Simulation summary

When In4Bi (space group P-3m1, trigonal) is calculated with PBEsol, the energy per atom referenced to the C2/m structure is 12.21 meV/atom.